Simulation summary

orthorhombic NaLiPdSe2 (No. 36)
functional: r²SCAN with spin–orbit coupling
valence-band spin splitting Δv: 6 meV
valence-band linear Rashba/Dresselhaus spin-splitting coefficient: 0.10 eV Å
conduction-band spin splitting Δc: 8 meV

monoclinic Ca2ZnAsN (No. 11)
functional: r²SCAN with spin–orbit coupling
valence-band spin splitting Δv: 0.00 meV
valence-band linear Rashba/Dresselhaus spin-splitting coefficient: 0.00 eV Å
conduction-band spin splitting Δc: 0.00 meV
linear spin-splitting coefficient of the conduction band: 0.00 eV Å

monoclinic Cs3AsTe3 (No. 12)
functional: r²SCAN with spin–orbit coupling
valence-band spin splitting Δv: 0.00 meV
valence-band linear Rashba/Dresselhaus spin-splitting coefficient: 0.00 eV Å
conduction-band spin splitting Δc: 0.00 meV
linear spin-splitting coefficient of the conduction band: 0.00 eV Å

monoclinic MgSiF6·6H2O (No. 14)
functional: r²SCAN with spin–orbit coupling
valence-band spin splitting Δv: 0.00 meV
valence-band linear Rashba/Dresselhaus spin-splitting coefficient: 0.00 eV Å
conduction-band spin splitting Δc: 0.00 meV
linear spin-splitting coefficient of the conduction band: 0.00 eV Å

orthorhombic CaCuScTeS2 (No. 63)
functional: r²SCAN with spin–orbit coupling
valence-band spin splitting Δv: 0.00 meV
valence-band linear Rashba/Dresselhaus spin-splitting coefficient: 0.00 eV Å
conduction-band spin splitting Δc: 0.00 meV
linear spin-splitting coefficient of the conduction band: 0.00 eV Å

cubic KHgF3 (No. 221)
functional: r²SCAN with spin–orbit coupling
valence-band spin splitting Δv: 0.00 meV
valence-band linear Rashba/Dresselhaus spin-splitting coefficient: 0.00 eV Å
conduction-band spin splitting Δc: 0.00 meV
linear spin-splitting coefficient of the conduction band: 0.00 eV Å

monoclinic ordered CaHf0.5Zr0.5N2 (No. 10)
functional: r²SCAN with spin–orbit coupling
valence-band spin splitting Δv: 0.00 meV
valence-band linear Rashba/Dresselhaus spin-splitting coefficient: 0.00 eV Å
conduction-band spin splitting Δc: 0.00 meV
linear spin-splitting coefficient of the conduction band: 0.00 eV Å

monoclinic ordered Rb0.5K1.5AgSb (No. 6)
functional: r²SCAN with spin–orbit coupling
valence-band spin splitting Δv: 0.00 meV
conduction-band spin splitting Δc: 0.00 meV
linear spin-splitting coefficient of the conduction band: 0.06 eV Å